DFT results

r2SCAN predicts that MoCrSr₂O₈ in I-4m2 (remark: doubtful) has a volume of the conventional unit cell of 389.2 Å³ and a number of atoms in the cell of 24.
HSE06 predicts that SnZnLa₂ in Pmm2 has a conventional cell volume (4 atoms) of 115.5 Å³ and a volume per atom of 28.88 Å³.
SOGGA gives PbCGe2Si6 in Cm a unit-cell volume (Z = 2) of 382.8 Å³.
r2SCAN predicts that Hg₄Se₃S in P-4m2 has a unit-cell volume of 229.1 Å³, a number of formula units Z of 1 and a volume per atom of 28.64 Å³.
r2SCAN gives CoAl₂Nb in Fmmm a unit-cell volume (Z = 4) of 241.8 Å³ and a volume per atom of 15.11 Å³.
r2SCAN predicts that TiNiAl in P4122 has a unit cell volume (Z = 4) of 165.7 Å³ and a volume per atom of 13.81 Å³.
rSCAN gives Nb₃CN₂ in C2/m a unit cell volume (Z = 4) of 267.0 Å³.
r²SCAN+rVV10 gives MnTaNb2S6 in Cmcm a cell volume V of 723.2 Å³, a number of formula units Z of 4 and a volume per atom of 18.08 Å³.
r2SCAN predicts that WSi2N4 in R3m has a cell volume V (hexagonal axes) of 222.6 Å³, a number of atoms in the cell of 21 and a volume per atom of 10.60 Å³.
B3LYP gives FeOCl in Pmmn (remark: it relaxed far from the starting structure) a cell volume (6 atoms) of 140.3 Å³.
r2SCAN predicts that GaTi₄GeN₂ in P-6m2 has a cell volume of 102.4 Å³ and a number of formula units Z of 1.
r²SCAN+rVV10 predicts that ScCuKCl₆ in C2 has a volume of the conventional unit cell of 474.8 Å³ and a number of atoms in the cell of 18.